DFT-r2SCAN gives orthorhombic YNiGa<sub>2</sub> [Cmcm, orthorhombic] an interband contribution to ε<sub>2</sub> at 3 eV of 12 and an interband contribution to ε<sub>2</sub> at 5 eV of 9.2. r2SCAN+rVV10 predicts that Y2PtTe [R-3m] has an interband contribution to ε<sub>2</sub> at 0.5 eV of 41, an interband contribution to ε<sub>2</sub> at 0.75 eV of 26, an interband contribution to ε<sub>2</sub> at 1 eV of 14, an interband contribution to ε<sub>2</sub> at 1.25 eV of 16, an interband contribution to ε<sub>2</sub> at 1.5 eV of 15 and an interband contribution to ε<sub>2</sub> at 2 eV of 4.0. r2SCAN+rVV10 predicts that tetragonal Sr<sub>2</sub>Ag<sub>4</sub>SnSb<sub>3</sub> [P-4m2, tetragonal] has an interband contribution to ε<sub>2</sub> at 3 eV of 15 and an interband contribution to ε<sub>2</sub> at 5 eV of 5.7. DFT-r2SCAN gives tetragonal Ni<sub>2</sub>PdZn<sub>4</sub> [I4/mmm, tetragonal] an interband contribution to ε<sub>2</sub> at 3 eV of 9.7 and an interband contribution to ε<sub>2</sub> at 5 eV of 5.9. DFT-r2SCAN gives cubic CrMnRuSn [F-43m, cubic] an interband contribution to ε<sub>2</sub> at 3 eV of 16 and an interband contribution to ε<sub>2</sub> at 5 eV of 8.1. DFT-r2SCAN predicts that hexagonal LaAuIn [P-62m, hexagonal] has an interband contribution to ε<sub>2</sub> at 3 eV of 11 and an interband contribution to ε<sub>2</sub> at 5 eV of 7.0. r2SCAN+rVV10 predicts that NdSbTe [P4/nmm] has an interband contribution to ε<sub>2</sub> at 3 eV of 11 and an interband contribution to ε<sub>2</sub> at 5 eV of 13. DFT-r2SCAN gives cubic V<sub>6</sub>PdAs [Pm-3, cubic] an interband contribution to ε<sub>2</sub> at 3 eV of 19 and an interband contribution to ε<sub>2</sub> at 5 eV of 9.8. DFT-r2SCAN gives monoclinic Sr<sub>2</sub>BiPoO<sub>6</sub> [P2<sub>1</sub>/c, monoclinic] an interband contribution to ε<sub>2</sub> at 3 eV of 1.3 and an interband contribution to ε<sub>2</sub> at 5 eV of 2.9. DFT-r2SCAN gives rhombohedral Ni<sub>3</sub>GaGe<sub>3</sub> [R-3, rhombohedral] an interband contribution to ε<sub>2</sub> at 3 eV of 12 and an interband contribution to ε<sub>2</sub> at 5 eV of 16. DFT-r2SCAN gives Sc3Ga4Al2 [C2/m] an interband contribution to ε<sub>2</sub> at 3 eV of 19 and an interband contribution to ε<sub>2</sub> at 5 eV of 9.6. DFT-r2SCAN predicts that tetragonal Pd<sub>7</sub>AlP<sub>2</sub>Te<sub>2</sub> [I4/mmm, tetragonal] has an interband contribution to ε<sub>2</sub> at 0.5 eV of 26, an interband contribution to ε<sub>2</sub> at 0.75 eV of 33, an interband contribution to ε<sub>2</sub> at 1 eV of 40, an interband contribution to ε<sub>2</sub> at 1.25 eV of 45, an interband contribution to ε<sub>2</sub> at 1.5 eV of 42 and an interband contribution to ε<sub>2</sub> at 2 eV of 27. DFT-r2SCAN gives hexagonal Nb<sub>4</sub>AuC<sub>2</sub>S [P-6m2, hexagonal] an interband contribution to ε<sub>2</sub> at 0.5 eV of 50, an interband contribution to ε<sub>2</sub> at 0.75 eV of 70, an interband contribution to ε<sub>2</sub> at 1 eV of 67, an interband contribution to ε<sub>2</sub> at 1.25 eV of 46, an interband contribution to ε<sub>2</sub> at 1.5 eV of 30 and an interband contribution to ε<sub>2</sub> at 2 eV of 18. DFT-r2SCAN gives monoclinic PdGa<sub>2</sub>Sn [P2<sub>1</sub>/m, monoclinic] an interband contribution to ε<sub>2</sub> at 0.5 eV of 72, an interband contribution to ε<sub>2</sub> at 0.75 eV of 62, an interband contribution to ε<sub>2</sub> at 1 eV of 57, an interband contribution to ε<sub>2</sub> at 1.25 eV of 47, an interband contribution to ε<sub>2</sub> at 1.5 eV of 41 and an interband contribution to ε<sub>2</sub> at 2 eV of 30. DFT-r2SCAN gives orthorhombic Ti<sub>3</sub>SnC [Cmcm, orthorhombic] an interband contribution to ε<sub>2</sub> at 0.5 eV of 54, an interband contribution to ε<sub>2</sub> at 0.75 eV of 27, an interband contribution to ε<sub>2</sub> at 1 eV of 23, an interband contribution to ε<sub>2</sub> at 1.25 eV of 23, an interband contribution to ε<sub>2</sub> at 1.5 eV of 21 and an interband contribution to ε<sub>2</sub> at 2 eV of 15. DFT-r2SCAN predicts that cubic Pd<sub>7</sub>Cu [Fm-3m, cubic] has an interband contribution to ε<sub>2</sub> at 0.5 eV of 70, an interband contribution to ε<sub>2</sub> at 0.75 eV of 49, an interband contribution to ε<sub>2</sub> at 1 eV of 36, an interband contribution to ε<sub>2</sub> at 1.25 eV of 31, an interband contribution to ε<sub>2</sub> at 1.5 eV of 26 and an interband contribution to ε<sub>2</sub> at 2 eV of 17. DFT-r2SCAN predicts that YMg4Pt15 [P4/mmm] has an interband contribution to ε<sub>2</sub> at 0.5 eV of 74, an interband contribution to ε<sub>2</sub> at 0.75 eV of 39, an interband contribution to ε<sub>2</sub> at 1 eV of 34, an interband contribution to ε<sub>2</sub> at 1.25 eV of 30, an interband contribution to ε<sub>2</sub> at 1.5 eV of 26 and an interband contribution to ε<sub>2</sub> at 2 eV of 26. DFT-r2SCAN gives monoclinic Mg<sub>2</sub>ZnAl [Cm, monoclinic] an interband contribution to ε<sub>2</sub> at 0.5 eV of 130, an interband contribution to ε<sub>2</sub> at 0.75 eV of 74, an interband contribution to ε<sub>2</sub> at 1 eV of 57, an interband contribution to ε<sub>2</sub> at 1.25 eV of 52, an interband contribution to ε<sub>2</sub> at 1.5 eV of 39 and an interband contribution to ε<sub>2</sub> at 2 eV of 17. DFT-r2SCAN gives TaNb4Sb4 [I4/m] an interband contribution to ε<sub>2</sub> at 0.5 eV of 54, an interband contribution to ε<sub>2</sub> at 0.75 eV of 38, an interband contribution to ε<sub>2</sub> at 1 eV of 35, an interband contribution to ε<sub>2</sub> at 1.25 eV of 30, an interband contribution to ε<sub>2</sub> at 1.5 eV of 25 and an interband contribution to ε<sub>2</sub> at 2 eV of 19. DFT-r2SCAN gives tetragonal Ba<sub>2</sub>SrMg<sub>3</sub> [P4/mmm, tetragonal] an interband contribution to ε<sub>2</sub> at 0.5 eV of 61, an interband contribution to ε<sub>2</sub> at 0.75 eV of 36, an interband contribution to ε<sub>2</sub> at 1 eV of 15, an interband contribution to ε<sub>2</sub> at 1.25 eV of 9.1, an interband contribution to ε<sub>2</sub> at 1.5 eV of 10 and an interband contribution to ε<sub>2</sub> at 2 eV of 12. DFT-r2SCAN gives tetragonal HfCuSiAs [P4/nmm, tetragonal] an interband contribution to ε<sub>2</sub> at 0.5 eV of 29, an interband contribution to ε<sub>2</sub> at 0.75 eV of 28, an interband contribution to ε<sub>2</sub> at 1 eV of 23, an interband contribution to ε<sub>2</sub> at 1.25 eV of 21, an interband contribution to ε<sub>2</sub> at 1.5 eV of 19 and an interband contribution to ε<sub>2</sub> at 2 eV of 16. DFT-r2SCAN predicts that ZrTiCSb [P-6m2] has an interband contribution to ε<sub>2</sub> at 0.5 eV of 46, an interband contribution to ε<sub>2</sub> at 0.75 eV of 32, an interband contribution to ε<sub>2</sub> at 1 eV of 30, an interband contribution to ε<sub>2</sub> at 1.25 eV of 28, an interband contribution to ε<sub>2</sub> at 1.5 eV of 26 and an interband contribution to ε<sub>2</sub> at 2 eV of 19. DFT-r2SCAN predicts that tetragonal SmTiGe [P4/nmm, tetragonal] has an interband contribution to ε<sub>2</sub> at 0.5 eV of 14, an interband contribution to ε<sub>2</sub> at 0.75 eV of 24, an interband contribution to ε<sub>2</sub> at 1 eV of 23, an interband contribution to ε<sub>2</sub> at 1.25 eV of 15, an interband contribution to ε<sub>2</sub> at 1.5 eV of 13 and an interband contribution to ε<sub>2</sub> at 2 eV of 18. DFT-r2SCAN predicts that hexagonal Ti<sub>4</sub>GeN<sub>2</sub>S [P-6m2, hexagonal] has an interband contribution to ε<sub>2</sub> at 0.5 eV of 50, an interband contribution to ε<sub>2</sub> at 0.75 eV of 48, an interband contribution to ε<sub>2</sub> at 1 eV of 34, an interband contribution to ε<sub>2</sub> at 1.25 eV of 29, an interband contribution to ε<sub>2</sub> at 1.5 eV of 23 and an interband contribution to ε<sub>2</sub> at 2 eV of 21.